DFT results

CsMnI3 (cesium manganese iodide) in P63/mmc, No. 194, biaxial ε∥ = +1%, (0001) plane by HSE06 (remark: doubtful: the k-points may have missed a band edge, or a crossing of bands) → calculated energy band gap 3.96 eV